Ti3PtB4 (No. 47) by GGA-PBEsol -> volume of the conventional unit cell (Z = 1) 80.67 Å³, volume per atom 10.08 Å³